Computed values

| formula | symmetry | functional | density [g/cm³] | cohesive energy [eV/atom] | states at Fermi level [per eV per atom] |
|---|---|---|---|---|---|
| Zr6IrPb2 | P-62m | r²SCAN | 9.43 | 5.69 | 0.92 |